PbPt2Te3 (space group P-3m1) was studied in r2SCAN+rVV10, where its total magnetic moment per formula unit equals 0.00 μB.

Within r2SCANh, triclinic Ca7Sn16TaO32 (space group P1) (remark: the magnetic order is undecided) is found to have a total magnetic moment per formula unit of 1.00 μB.

Within r2SCAN, tetragonal NaGa2F7 (space group I4/mmm) is found to have a total magnetic moment per formula unit of 0.00 μB.

orthorhombic GdSn22NbO48 (space group Cmm2) was studied in r2SCAN (remark: the magnetic order is undecided), where its total magnetic moment per formula unit equals 7.00 μB.

matlockite-type BiOBr was studied in PBE, where its total magnetic moment per formula unit equals 0.00 μB.

Within r2SCAN, cubic Hf3Pt3Sb4 (space group I-43d) is found to have a total magnetic moment per formula unit of 0.00 μB.

Within r2SCAN+rVV10, orthorhombic Ag2CrS3 (space group Cmc21) is found to have a total magnetic moment per formula unit of 2.00 μB.

rhombohedral Ba2CdWO6 (space group R-3) was studied in PBE0, where its total magnetic moment per formula unit equals 0.00 μB.

monoclinic Hf3VO8 (space group Cm) was studied in WC (remark: another spin order may be lower), where its total magnetic moment per formula unit equals 1.00 μB.

Within AM05, trigonal Ni2Cu (space group P-3m1) is found to have a total magnetic moment per formula unit of 0.86 μB.

tetragonal UPt2Ge2 (space group P4/nmm) was studied in HSE06 (remark: other calculations of this phase find no net moment), where its total magnetic moment per formula unit equals 2.20 μB.

Within r2SCAN+rVV10, Si2O3Br2 (space group Ccc2) is found to have a total magnetic moment per formula unit of 0.00 μB.

Within r2SCAN+rVV10, hexagonal CuZn7 (space group P-6m2) is found to have a total magnetic moment per formula unit of 0.00 μB.

Within r2SCAN, Pt15RuSe16 (space group Fmmm) is found to have a total magnetic moment per formula unit of 0.00 μB.

Within r2SCAN+rVV10, B2SeS (space group P2/m) is found to have a total magnetic moment per formula unit of 0.00 μB.

trigonal MnZnOS (space group P3m1) was studied in LDA+U (remark: another spin order may be lower), where its total magnetic moment per formula unit equals 5.0 μB.

Within HSE06, CaZn7O8 (space group Cm) is found to have a total magnetic moment per formula unit of 0.00 μB.

trigonal Fe3Co4Ga2 (space group P-3m1) was studied in HISS (remark: another spin order may be lower), where its total magnetic moment per formula unit equals 15.19 μB.

Within optB86b-vdW, rhombohedral Cd2GeI6 (space group R-3m) is found to have a total magnetic moment per formula unit of 0.00 μB.

Hf2FeIr2CoGa2 (space group P-4m2) was studied in LDA (remark: other calculations of this phase find no net moment), where its total magnetic moment per formula unit equals 0.67 μB.

Within PBEsol+SOC, cubic FeAl (space group Pm-3m) (remark: other calculations of this phase find no net moment) is found to have a total magnetic moment per formula unit of 0.66 μB.

BiTaO4 (space group P-1) was studied in r2SCAN, where its total magnetic moment per formula unit equals 0.00 μB.

tetragonal TiIrF5 (space group I-4) was studied in r2SCAN+U (remark: the magnetic order is undecided), where its total magnetic moment per formula unit equals 1.00 μB.

Within r2SCANh, trigonal PbCdTeO6 (space group P312) is found to have a total magnetic moment per formula unit of 0.00 μB.